{"formula": "tetragonal SrSe2", "sg": "I4/mcm", "case": "temperature: 300 K", "xc": "r²SCAN+rVV10", "ω at 50% κph accumulation [cm^-1]": 61, "ω at 90% κph accumulation [cm^-1]": 115}
{"formula": "rhombohedral RhYBa3O6", "sg": "R-3c", "case": "temperature: 600 K", "xc": "r²SCAN", "ω at 50% κph accumulation [cm^-1]": 60, "ω at 90% κph accumulation [cm^-1]": 201}
{"formula": "cubic perovskite URbO3", "case": "temperature: 300 K", "xc": "r²SCAN+U", "ω at 50% κph accumulation [cm^-1]": 101, "ω at 90% κph accumulation [cm^-1]": 301}
{"formula": "θ-AlF3", "case": "temperature: 300 K", "xc": "r²SCAN", "ω at 50% κph accumulation [cm^-1]": 100, "ω at 90% κph accumulation [cm^-1]": 419}